SrPt(SO$_4$)$_2$ (C2/m) by DFT-r2SCAN → electrons per atom (filled shells, Pt 5d) 8.4, band centre from the valence band top (filled shells, Pt 5d) -1.33 eV, electrons per atom (filled shells, S 3p) 1.2, band centre from the valence band top (filled shells, S 3p) -7.83 eV, electrons per atom (filled shells, O 2p) 4.9, band centre from the valence band top (filled shells, O 2p) -4.71 eV
gallium sesquisulfide (Ga$_2$S$_3$) (Imm2) by DFT-r2SCAN → static dielectric constant 9.0 [experiment: Ga2S3 (γ, F-43m): static permittivity = 7.5 (298 K, infrared reflectivity)]
SrMg$_2$H$_6$ (P4/mmm) by the RPA on a reaction (on r²SCAN's orbitals) → energy to give off H2 by the RPA 0.88 eV per molecule
IrCr$_2$BiO$_8$ (Cmmm) by DFT-HSE06 (remark: doubtful) → magnetic moment 0.33 μB/atom